DFT results

Crystal; Space group; Case; Method; Remark; Result
zircon-type ScPO4; -; aluminum at the scandium position (AlSc), at the chemical potential limit most favorable to the defect; r2SCAN with HSE06 band edges; further charges may be stable; "energy of formation for net charge +2 with the electron chemical potential at the VBM 1.29 eV; energy of formation for net charge +1 with the electron chemical potential at the VBM 1.17 eV; energy of formation for net charge 0 with the electron chemical potential at the VBM 1.94 eV"
orthorhombic ZnNiF4; Cmmm; at T = 300 K; r2SCAN+U; -; "frequency below which phonons contribute 50% of κ_L in 100 nm grains 111 cm-1; frequency below which phonons contribute 90% of κ_L in 100 nm grains 234 cm-1"
KNbO3; P4mm; +2% biaxial strain in the (110) plane; DFT (PBEsol); -; "energy relative to the unstrained structure 7.024 meV atom⁻¹; average in-plane stress (σ_xx + σ_yy)/2 (tensile > 0) 4.474 GPa"
triclinic Gd3NCl6; P-1; at T = 300 K; r2SCAN meta-GGA; -; "median mean free path (MFP) of heat-conducting phonons 12 nm; median v_g (heat carriers) 1.8 km s⁻¹; τ_median of heat-conducting phonons 5.6 ps"